formula  space group  method  result
Lu$_{2}$BeO$_{4}$  Fd-3m, cubic  DFT-r2SCAN  unit cell volume (56 atoms) 665.3 Å³
LiAg$_{2}$AlF$_{6}$  Fm-3m, cubic  DFT-HSE06  unit cell volume (40 atoms) 458.1 Å³; volume per atom 11.45 Å³
Pu4As3P  Pm-3m  DFT-PBEsol  unit cell volume 187.0 Å³; number of formula units Z 1
LiZr$_{2}$RhIrCuSn$_{2}$  R3m, rhombohedral  r²SCAN+rVV10  unit cell volume (hexagonal axes) 799.2 Å³; number of formula units Z 6; volume per atom 16.65 Å³
HfTiSn$_{2}$S$_{8}$  C2/m, monoclinic  DFT-r2SCAN  unit cell volume 545.1 Å³; number of atoms in the cell 24
OsSb$_{2}$O$_{7}$  Cmmm, orthorhombic  r²SCAN+rVV10  unit cell volume (20 atoms) 268.2 Å³; volume per atom 13.41 Å³
NaIn$_{2}$I$_{3}$  Immm, orthorhombic  DFT (LDA)  unit cell volume (12 atoms) 431.4 Å³
CdSnSTe  P3m1, trigonal  DFT-PBEsol  unit cell volume 128.8 Å³; number of formula units Z 1
BI$_{3}$  P6$_{3}$/mmc, hexagonal  HSE06+D3  unit cell volume (Z = 2) 375.3 Å³
MgNbVO$_{2}$F$_{8}$  Cm, monoclinic  PET-OMat-S+D3(BJ) (machine-learned potential)  unit cell volume (26 atoms) 396.9 Å³
Cd$_{3}$ZnTe$_{2}$Se$_{2}$  Pm, monoclinic  Stillinger-Weber (force field)  unit cell volume (8 atoms) 234.8 Å³; volume per atom 29.35 Å³
L12 TiPt$_{3}$  Pm-3m, cubic  PET-OMAD-S (machine-learned potential)  unit cell volume (Z = 1) 59.20 Å³; volume per atom 14.80 Å³
Sc$_{2}$RuIr  Cmmm, orthorhombic  MACE-MPA-0 (machine-learned potential)  unit cell volume 132.7 Å³; number of atoms in the cell 8
Zn$_{2}$TaN$_{3}$  Cmc2$_{1}$, orthorhombic  DFT-HSE06  unit cell volume 304.8 Å³; number of atoms in the cell 24
Ta$_{3}$WVC$_{5}$  R3m, rhombohedral  PET-OMat-S (machine-learned potential)  unit cell volume (hexagonal axes) 320.2 Å³; number of formula units Z 3
HfSSe  P3m1, trigonal  PBE+D3(BJ)  unit cell volume (Z = 1) 68.58 Å³
Pd$_{2}$LiBi  Pm-3m, cubic  SevenNet-0 (machine-learned potential)  unit cell volume (16 atoms) 282.4 Å³
zinc blende GaSb  F-43m, cubic  DFT (LDA)  unit cell volume 221.0 Å³; number of formula units Z 4; volume per atom 27.62 Å³
Mg$_{3}$Ga$_{2}$O$_{6}$  R3m, rhombohedral  PBEsol+D3(BJ)  unit cell volume (hexagonal axes, 33 atoms) 360.2 Å³; volume per atom 10.91 Å³
ScHfIrZn  F-43m  DFT-r2SCAN  unit cell volume 279.7 Å³; number of atoms in the cell 16
Y$_{2}$HfGeO$_{7}$  Cm, monoclinic  DFT-PBEsol  unit cell volume 328.2 Å³; number of atoms in the cell 22
B2 ZrRu  -  DFT-r2SCAN  unit cell volume (2 atoms) 34.70 Å³; volume per atom 17.35 Å³
AgMn4O8  C2/m  r²SCAN+U  unit cell volume 334.1 Å³; number of atoms in the cell 26
Cd$_{2}$ZnTe$_{3}$  C2, monoclinic  PET-MAD-S 1.6 (machine-learned potential)  unit cell volume 787.3 Å³; number of formula units Z 4